NiIrZnGa (F-43m) by r2SCAN meta-GGA -> bulk modulus 200 GPa
monoclinic ZrF4 (P21/c) by r2SCAN meta-GGA -> bulk modulus 96.1 GPa
tetragonal La2Ir3PtP4 (P-4m2) by r2SCAN meta-GGA -> bulk modulus 173 GPa
orthorhombic YCuSnTe3 (Pnma) by r²SCAN+rVV10 -> bulk modulus 40.6 GPa
orthorhombic CuCo3Sn2S8 (Imm2) by r2SCAN meta-GGA -> bulk modulus 89.9 GPa
monoclinic La2ScAlO6 (P21/c) by r2SCAN meta-GGA -> bulk modulus 178 GPa
Ti3Nb3Sn2 (Pmm2) by r2SCAN meta-GGA -> bulk modulus 136 GPa
monoclinic Y6RhTe5 (C2/m) by r²SCAN+rVV10 -> bulk modulus 53.3 GPa
monoclinic Rh3Pt4Zn2 (C2/m) by r2SCAN meta-GGA -> bulk modulus 230 GPa
CaAl2O4 (P21/c) by r2SCAN meta-GGA -> bulk modulus 85.9 GPa
tetragonal Sc3Si2 (P4/mbm) by r2SCAN meta-GGA -> bulk modulus 94.5 GPa
orthorhombic In2TiO3 (Pnma) by r²SCAN+U -> bulk modulus 34.3 GPa
orthorhombic Pr3Ni (Pnma) by r2SCAN meta-GGA -> bulk modulus 36.2 GPa
tetragonal La8Ge5Te (I-4) by r2SCAN meta-GGA -> bulk modulus 49.8 GPa
InAlF6 (C2/m) by r²SCAN+rVV10 -> bulk modulus 39.9 GPa